Computed values

At the HSE06 level, tetragonal MgScV2N [P4/mmm] shows a unit cell volume of 70.03 Å³ and a number of formula units Z of 1.

At the LDA level, orthorhombic Hg3SSeTe [Imm2] shows a unit cell volume (12 atoms) of 345.5 Å³.

According to r²SCAN, ordered Hf0.5Zr0.5O2 [P-4m2] has a unit cell volume of 66.98 Å³, a number of atoms in the cell of 6 and a volume per atom of 11.16 Å³.

According to PBEsol, cubic LiHfPtTl [F-43m] has a unit cell volume of 273.2 Å³, a number of formula units Z of 4 and a volume per atom of 17.07 Å³.

At the r²SCAN+rVV10 level, Pb2PdBr6 [P21/c] shows a unit cell volume of 542.5 Å³ and a number of atoms in the cell of 18.

At the rigid-ion Morse (force field) level, monoclinic Gd2Si2O7 [C2/m] shows a unit cell volume of 299.1 Å³ and a number of atoms in the cell of 22.

According to r²SCANh, UTe15O48 [R-3] has a unit cell volume (hexagonal axes, 192 atoms) of 2235 Å³.

At the PBEsol level, tetragonal Sc3Au2Ga [P4/mmm] shows a unit cell volume (Z = 1) of 112.2 Å³.